Within PBEsol, ZrGe [P63/mmc] is found to have a volume of the unit cell of 83.07 Å³ and a number of atoms in the cell of 4.

K4Ge(P2S6)2 [C2/c] was studied in B3LYP (remark: it relaxed far from the starting structure), where its volume of the unit cell (Z = 4) equals 2719 Å³.

KNaAl2Te4 [I422] was studied in PET-OMAD-S+D3(BJ) (machine-learned potential), where its volume of the unit cell equals 437.9 Å³ and its number of atoms in the cell equals 16.

W5VN6 [P-6m2] was studied in optB86b-vdW, where its volume of the unit cell equals 119.7 Å³ and its number of atoms in the cell equals 12.